Calculated properties

Calculations on a substitutional Ti impurity at the Hf site next to a substitutional Sc impurity at the Hf site (Ti_Hf–Sc_Hf) in baddeleyite-type HfO2 with HSE06 yield a total magnetisation (charge state +2) of 3 μB, a total magnetisation (charge state 0) of 1 μB, a total magnetisation (charge state -1) of 0 μB, a total magnetisation (charge state -2) of 1 μB and a total magnetisation (charge state -3) of 2 μB.
Calculations on Ra substituting for K in KTaO3 [Pm-3m] (1 in 8) with HSE06 (remark: doubtful: it includes the strain energy of another functional's geometry) yield a ΔE_sub of -0.8 eV.
Calculations on YV4S8 [P63/mmc] with r2SCAN yield a mass density of 3.70 g/cm³, an E_hull (compound itself excluded from the hull) of 72 meV per atom and a cohesive energy of 4.92 eV per atom.
With r2SCAN+rVV10, we obtain for a Na2CdS2(11-22) slab [P3m1] a surface formation energy of 0.5 J m⁻².
Calculations on Na2Ni(SeO4)2·2H2O [P-1] with r2SCAN+U yield a B/G ratio of 1.90, a longitudinal speed of sound of 4.92 km/s, a transverse acoustic velocity of 2.74 km/s, an average sound velocity of 3.05 km/s, a Debye temperature (ΘD) of 412 K and a κph,min of 1.2 W m-1 K-1.
Calculations on Cr2Ni [Fd-3m] with HSE06 yield a mean density of states in a window of roughly ±0.2 eV centred on EF of 0.727 states/eV per atom.
With r2SCAN, we obtain for MgPd2Cu [I4/mmm] a small-sphere absorption in water over the 400–700 nm range of 21 μm²/μm³ and a small-sphere absorption in water over the 700–1350 nm range of 4.5 μm²/μm³.
With r2SCAN, we obtain for YCu8In3 [R3m] a Vzz at the Y nucleus of -2.50 ×10²¹ V/m² and an asymmetry parameter of the electric field gradient at Y of 0.00.